Computed values

Ru$_{5}$Ni (R32) by PET-OMat-S (machine-learned potential) -> cell volume V (hexagonal axes) 239.8 Å³, number of formula units Z 3
ZrSe$_{5}$ (Cmcm) by HSE06+D3(BJ) -> cell volume V 589.4 Å³, number of atoms in the cell 24
Ti$_{3}$Pt (Pm-3m) by DFT (PBEsol) -> cell volume V (Z = 1) 62.84 Å³
wurtzite aluminum arsenide by r2SCAN meta-GGA -> cell volume V 91.48 Å³, number of formula units Z 2
MgIn$_{2}$Ru$_{3}$Ir$_{3}$Sn$_{3}$ (Imm2) by DFT (PBEsol) -> cell volume V (Z = 2) 385.8 Å³, volume per atom 16.07 Å³
TaGeSb (P4/nmm) by PET-OMat-S (machine-learned potential) -> cell volume V 116.9 Å³, number of formula units Z 2, volume per atom 19.49 Å³
Ag2CuGeSe2Te2 (P1) by DFT (PBEsol) -> cell volume V (Z = 2) 422.3 Å³
MnSn$_{2}$TaO$_{8}$ (Immm) by r2SCAN meta-GGA -> cell volume V (48 atoms) 561.0 Å³
tantalum pentoxide (Pmm2) by DFT (PBE) -> cell volume V (Z = 2) 175.1 Å³, volume per atom 12.50 Å³
magnesium germanium nitride (I-42d) by DFT (PBEsol) -> cell volume V (Z = 4) 188.1 Å³
PbZn$_{4}$SeTe$_{4}$ (R3m) by DFT-LDA -> cell volume V (hexagonal axes) 862.5 Å³, number of atoms in the cell 30
BaZn$_{2}$O$_{3}$ (Immm) by r2SCAN+rVV10 -> cell volume V (Z = 2) 157.9 Å³
Hf$_{3}$Ti$_{3}$Al$_{2}$ (Pmm2) by PET-OMAD-S (machine-learned potential) -> cell volume V 145.3 Å³, number of formula units Z 1
CsZnP (P6$_{3}$/mmc) by MACE-MPA-0 (machine-learned potential) -> cell volume V 178.9 Å³, number of atoms in the cell 6
chalcopyrite copper aluminum disulfide (I-42d) by vdW-DF3-opt2 -> cell volume V 295.2 Å³, number of atoms in the cell 16
Zr$_{5}$VAu$_{2}$ (P-4m2) by HSE06 hybrid DFT (remark: not the ground state) -> cell volume V 160.5 Å³, number of atoms in the cell 8
In (Im-3m) by PET-MAD-S 1.6 (machine-learned potential) -> cell volume V (2 atoms) 52.85 Å³
MgZn$_{3}$S$_{4}$ (P3m1) by DFT (PBEsol) -> cell volume V 160.3 Å³, number of formula units Z 1
MgZn2Be2Te5 (P21) by r2SCAN+rVV10 -> cell volume V (Z = 2) 532.4 Å³, volume per atom 26.62 Å³
Na$_{2}$OsF$_{7}$ (Fd-3m) by r2SCAN+rVV10 -> cell volume V (Z = 8) 1019 Å³
Fe$_{2}$AlB$_{2}$ MAB phase by r2SCAN meta-GGA -> cell volume V 90.40 Å³, number of atoms in the cell 10
Ti$_{4}$CuAlN$_{2}$ (P-6m2) by DFT (PBEsol) -> cell volume V 100.0 Å³, number of formula units Z 1, volume per atom 12.50 Å³
chalcopyrite zinc germanium arsenide by r2SCAN meta-GGA -> cell volume V 360.4 Å³, number of formula units Z 4
PbGe$_{2}$Te$_{3}$ (P-3m1) by PET-MAD-S 1.6 (machine-learned potential) -> cell volume V (Z = 1) 176.4 Å³